Simulation summary

CaTiBr6 (R-3) was studied in DFT (LDA), where its volume of the unit cell (hexagonal axes, Z = 3) equals 650.0 Å³ and its volume per atom equals 27.08 Å³.